Within r2SCAN+U+rVV10, monoclinic RbKCuCl₄ (P2₁/m) is found to have an electric field gradient (EFG) V_zz at rubidium nuclei of 1.49 ×10²¹ V/m², an asymmetry parameter of the electric field gradient at Rb of 0.81, a magnitude of e²qQ/h at the Rb site of 4.82 MHz, a highest Rb NQR frequency of 2.66 MHz, an electric field gradient (EFG) V_zz at potassium nuclei of -1.12 ×10²¹ V/m² and an asymmetry parameter of the electric field gradient at K of 0.59.
Within r2SCAN+rVV10, trigonal TlCaLaBr₆ (P-31c) is found to have an electric field gradient (EFG) V_zz at thallium nuclei of 1.76 ×10²¹ V/m², an asymmetry parameter of the electric field gradient at Tl of 0.00, an electric field gradient (EFG) V_zz at calcium nuclei of 0.00 ×10²¹ V/m², an electric field gradient (EFG) V_zz at lanthanum nuclei of 1.55 ×10²¹ V/m², an asymmetry parameter of the electric field gradient at La of 0.00 and a magnitude of e²qQ/h at the La site of 7.71 MHz.
tetragonal PdAg₂Au (P4/mmm) was studied in r2SCAN meta-GGA, where its electric field gradient (EFG) V_zz at palladium nuclei equals 1.84 ×10²¹ V/m², its asymmetry parameter of the electric field gradient at Pd equals 0.00, its magnitude of e²qQ/h at the Pd site equals 29.3 MHz, its highest Pd NQR frequency equals 8.80 MHz, its electric field gradient (EFG) V_zz at silver nuclei equals -2.84 ×10²¹ V/m² and its asymmetry parameter of the electric field gradient at Ag equals 0.39.
Ba6Sb2N (Cmce) was studied in r2SCAN+rVV10, where its electric field gradient (EFG) V_zz at antimony nuclei equals 6.17 ×10²¹ V/m², its asymmetry parameter of the electric field gradient at Sb equals 0.63, its magnitude of e²qQ/h at the Sb site equals 81.0 MHz, its highest Sb NQR frequency equals 22.8 MHz, its electric field gradient (EFG) V_zz at nitrogen nuclei equals 1.77 ×10²¹ V/m² and its asymmetry parameter of the electric field gradient at N equals 0.99.
Within r2SCAN meta-GGA, orthorhombic CaNiAl (Pnma) is found to have an electric field gradient (EFG) V_zz at calcium nuclei of 1.67 ×10²¹ V/m², an asymmetry parameter of the electric field gradient at Ca of 0.07, a magnitude of e²qQ/h at the Ca site of 1.64 MHz, a highest Ca NQR frequency of 0.352 MHz, an electric field gradient (EFG) V_zz at nickel nuclei of 1.66 ×10²¹ V/m² and an asymmetry parameter of the electric field gradient at Ni of 0.10.
Within r2SCAN meta-GGA, hexagonal LaRh₃Ga₂ (P6/mmm) is found to have an electric field gradient (EFG) V_zz at gallium nuclei of -8.21 ×10²¹ V/m², an asymmetry parameter of the electric field gradient at Ga of 0.00, a magnitude of e²qQ/h at the Ga site of 33.9 MHz and a highest Ga NQR frequency of 17.0 MHz.
tetragonal MgZr₃ (P4/mmm) was studied in r2SCAN meta-GGA, where its electric field gradient (EFG) V_zz at magnesium nuclei equals -1.00 ×10²¹ V/m², its asymmetry parameter of the electric field gradient at Mg equals 0.00, its magnitude of e²qQ/h at the Mg site equals 4.83 MHz and its highest Mg NQR frequency equals 1.45 MHz.
tetragonal La₂MgRh₂ (P4/mbm) was studied in r2SCAN meta-GGA, where its electric field gradient (EFG) V_zz at lanthanum nuclei equals 5.57 ×10²¹ V/m², its asymmetry parameter of the electric field gradient at La equals 0.75, its magnitude of e²qQ/h at the La site equals 27.7 MHz, its highest La NQR frequency equals 5.59 MHz, its electric field gradient (EFG) V_zz at magnesium nuclei equals 1.64 ×10²¹ V/m² and its asymmetry parameter of the electric field gradient at Mg equals 0.00.
rhombohedral RbSmSe₂ (R-3m) was studied in r2SCAN+rVV10, where its electric field gradient (EFG) V_zz at rubidium nuclei equals -4.83 ×10²¹ V/m², its asymmetry parameter of the electric field gradient at Rb equals 0.00, its magnitude of e²qQ/h at the Rb site equals 15.6 MHz, its highest Rb NQR frequency equals 7.80 MHz, its electric field gradient (EFG) V_zz at selenium nuclei equals 0.028 ×10²¹ V/m² and its asymmetry parameter of the electric field gradient at Se equals 0.00.
orthorhombic K₂CuBr₃ (Pnma) was studied in r2SCAN+rVV10, where its electric field gradient (EFG) V_zz at copper nuclei equals -1.66 ×10²¹ V/m², its asymmetry parameter of the electric field gradient at Cu equals 0.63, its magnitude of e²qQ/h at the Cu site equals 8.83 MHz and its highest Cu NQR frequency equals 4.70 MHz.
Within r2SCAN meta-GGA, tetragonal BaPtPb₃ (I4mm) is found to have an electric field gradient (EFG) V_zz at barium nuclei of 1.72 ×10²¹ V/m², an asymmetry parameter of the electric field gradient at Ba of 0.00, a magnitude of e²qQ/h at the Ba site of 9.81 MHz and a highest Ba NQR frequency of 4.90 MHz.
Within r2SCAN+rVV10, monoclinic Cs₂KLaCl₆ (P2₁/c) is found to have an electric field gradient (EFG) V_zz at cesium nuclei of -2.35 ×10²¹ V/m², an asymmetry parameter of the electric field gradient at Cs of 0.87, a magnitude of e²qQ/h at the Cs site of 0.195 MHz, a highest Cs NQR frequency of 0.038 MHz, an electric field gradient (EFG) V_zz at potassium nuclei of 0.34 ×10²¹ V/m² and an asymmetry parameter of the electric field gradient at K of 0.57.
orthorhombic YMg₇Ag₅ (Imm2) was studied in r2SCAN meta-GGA, where its electric field gradient (EFG) V_zz at yttrium nuclei equals 0.54 ×10²¹ V/m² and its asymmetry parameter of the electric field gradient at Y equals 0.65.
orthorhombic LaY₂Au₂Zn₂Si₄ (Immm) was studied in r2SCAN meta-GGA, where its electric field gradient (EFG) V_zz at lanthanum nuclei equals 1.03 ×10²¹ V/m², its magnitude of e²qQ/h at the La site equals 5.15 MHz, its highest La NQR frequency equals 1.10 MHz, its electric field gradient (EFG) V_zz at yttrium nuclei equals 1.25 ×10²¹ V/m² and its asymmetry parameter of the electric field gradient at Y equals 0.91.
orthorhombic Ni₂B (Fddd) was studied in r2SCAN meta-GGA, where its electric field gradient (EFG) V_zz at boron nuclei equals 0.67 ×10²¹ V/m², its asymmetry parameter of the electric field gradient at B equals 0.19, its magnitude of e²qQ/h at the B site equals 0.661 MHz and its highest B NQR frequency equals 0.333 MHz.
Within r2SCAN meta-GGA, ScRu3Sn2 (P-3m1) is found to have an electric field gradient (EFG) V_zz at scandium nuclei of 0.08 ×10²¹ V/m², an asymmetry parameter of the electric field gradient at Sc of 0.00, a magnitude of e²qQ/h at the Sc site of 0.420 MHz and a highest Sc NQR frequency of 0.090 MHz.